First-principles data

With r²SCAN+rVV10 shifted to the HSE06 gap, we obtain for NbLiNaCl6 (space group P-31c, #163) a calculated onset above band gap of 0.16 eV, an onset of direct absorption at 10 per μm of 4.21 eV, a direct absorption at 589 nm of 0.052 per μm and an efficiency of an ideal solar cell 0.5 μm thick by direct absorption of 12.3 %.